Calculated properties

## Cd3ZnSeTe3 (R3m, rhombohedral)
PET-OMat-S (machine-learned potential) results
cell volume (hexagonal axes): 791.7 Å³
number of atoms in the cell: 24

## Ca5(BO3)3F (Cm, monoclinic)
r²SCAN results
cell volume (Z = 2): 452.2 Å³

## UVO5 (P2221, orthorhombic)
r2SCAN+rVV10 results
cell volume: 182.8 Å³
number of atoms in the cell: 14

## cadmium selenide (CdSe) (R3m, rhombohedral)
HSE06 results
cell volume (hexagonal axes, Z = 12): 696.0 Å³

## LiBe2(BO3)Cl2 (R3, rhombohedral)
r2SCAN+rVV10 results
cell volume (hexagonal axes): 410.4 Å³
number of formula units Z: 3

## Pt4NiPd3Si4 (I-42m, tetragonal)
PBEsol results
cell volume: 333.9 Å³
number of atoms in the cell: 24
volume per atom: 13.91 Å³

## Y2Zn5Al3 (Ibam)
r²SCAN results
cell volume (Z = 4): 726.4 Å³
volume per atom: 18.16 Å³

## Rb2HgSiSe4 (I-42m, tetragonal)
PBEsol results
cell volume: 457.1 Å³
number of atoms in the cell: 16
volume per atom: 28.57 Å³

## CsAu3Te2 (P-3m1, trigonal)
r2SCAN+rVV10 results
cell volume: 199.6 Å³
number of atoms in the cell: 6

## Sn7Si5 (C2, monoclinic)
PBEsol results
cell volume (Z = 2): 671.9 Å³
volume per atom: 28.00 Å³

## CaCoCrVSe6 (Cm)
r²SCAN results
cell volume (60 atoms): 1368 Å³
volume per atom: 22.80 Å³

## Li2NpTe3 (C2/m)
r2SCAN+rVV10 results
cell volume: 673.0 Å³
number of formula units Z: 4

## Ba2BiSbO2Te3 (Cm, monoclinic)
r²SCAN results
cell volume (Z = 2): 546.4 Å³

## MgScLuO4 (I4mm, tetragonal)
PBE results
cell volume (14 atoms): 161.7 Å³

## Hf7ZrV6Fe6W4 (R3m, rhombohedral)
PBEsol results
cell volume (hexagonal axes): 1105 Å³
number of formula units Z: 3
volume per atom: 15.35 Å³

## ScTiPbN (P63mc, hexagonal)
r²SCAN results
cell volume: 129.5 Å³
number of formula units Z: 2

## Cs3SbTe4 (I-43m, cubic)
r2SCAN+rVV10 results
cell volume: 744.0 Å³
number of atoms in the cell: 16
volume per atom: 46.50 Å³

## VPoCl6 (P-31m, trigonal)
r2SCAN+U results
cell volume (Z = 1): 240.4 Å³

## SrAg2O4 (Cmmm, orthorhombic)
r²SCAN results
cell volume: 218.3 Å³
number of formula units Z: 2

## CaPd2Pt2Ag (Imm2, orthorhombic)
SevenNet-0 (machine-learned potential) results
cell volume (Z = 2): 218.3 Å³

## Sc6SiC (P2/m, monoclinic)
PBEsol results
cell volume (8 atoms): 169.8 Å³

## Ca2Hg2CS (P-6, hexagonal)
PBE results
cell volume: 386.0 Å³
number of formula units Z: 3

## CoGeMo2Se6 (P21/c)
r2SCAN+rVV10 results
cell volume: 1588 Å³
number of formula units Z: 8
volume per atom: 19.85 Å³

## BaTiN2 (Pbca, orthorhombic)
r2SCAN+rVV10 results
cell volume (64 atoms): 1075 Å³

## LuScP2O8 (I-4m2, tetragonal)
PBE results
cell volume: 273.4 Å³
number of formula units Z: 2

## V5Al4 (I4/mmm)
r²SCAN results
cell volume: 253.8 Å³
number of formula units Z: 2

## CuZn2AlSe4 (I-4, tetragonal)
r2SCAN+rVV10 results
cell volume: 350.1 Å³
number of formula units Z: 2
volume per atom: 21.88 Å³

## Hf3VN (Cmcm, orthorhombic)
HSE06 results
cell volume: 330.5 Å³
number of formula units Z: 4
volume per atom: 16.53 Å³

## CoAl5 (P-3m1, trigonal)
EAM (force field) results
cell volume: 90.19 Å³
number of atoms in the cell: 6

## Ga3Al2P4Sb (R3m, rhombohedral)
TM results
remark: doubtful: the cell isn't fully relaxed
cell volume (hexagonal axes): 647.9 Å³
number of atoms in the cell: 30

## Sr2Ba3CaN2Sb2 (Fmmm, orthorhombic)
r²SCAN results
cell volume: 1195 Å³
number of formula units Z: 4

## Co2S3 (R-3c)
r2SCAN+rVV10 results
cell volume (hexagonal axes, 30 atoms): 414.6 Å³